Computed values

1. Zr8Cu3Ag in P4/mmm: r2SCAN electric field gradient Vzz at Ag -4.45 ×10²¹ V/m², quadrupole asymmetry parameter for silver 0.00
2. BaSc2Pt9 in R-3m: r2SCAN electric field gradient Vzz at Ba 10.4 ×10²¹ V/m², quadrupole asymmetry parameter for barium 0.00, absolute value of eQV_zz/h at the barium nucleus 59.3 MHz, highest ν_NQR(Ba) 29.7 MHz, electric field gradient Vzz at Sc -0.07 ×10²¹ V/m², quadrupole asymmetry parameter for scandium 0.00
3. Ba2Au3In4Sb in P-4m2: r2SCAN electric field gradient Vzz at Ba -3.69 ×10²¹ V/m², quadrupole asymmetry parameter for barium 0.37, absolute value of eQV_zz/h at the barium nucleus 21.1 MHz, highest ν_NQR(Ba) 10.8 MHz, electric field gradient Vzz at Sb -18.3 ×10²¹ V/m², quadrupole asymmetry parameter for antimony 0.00
4. V2CoNi6 in Fmmm: r2SCAN electric field gradient Vzz at V 0.48 ×10²¹ V/m², quadrupole asymmetry parameter for vanadium 0.17, absolute value of eQV_zz/h at the vanadium nucleus 0.604 MHz, highest ν_NQR(V) 0.129 MHz, electric field gradient Vzz at Co -1.45 ×10²¹ V/m², quadrupole asymmetry parameter for cobalt 0.29